First-principles data

TiMoAuAl in Pmmm
functional: r²SCAN
small-sphere absorption in water over the 400–700 nm range: 12 μm²/μm³
small-sphere absorption in water over the 700–1350 nm range: 4.2 μm²/μm³

DyNiGe in Pnma
functional: r²SCAN
small-sphere absorption in water over the 400–700 nm range: 15 μm²/μm³
small-sphere absorption in water over the 700–1350 nm range: 7.1 μm²/μm³

YRuP in P-62m
functional: r²SCAN
small-sphere absorption in water over the 400–700 nm range: 12 μm²/μm³
small-sphere absorption in water over the 700–1350 nm range: 5.6 μm²/μm³

YCmO₄ in R3̄m
functional: r²SCAN
small-sphere absorption in water over the 400–700 nm range: 20 μm²/μm³
small-sphere absorption in water over the 700–1350 nm range: 13 μm²/μm³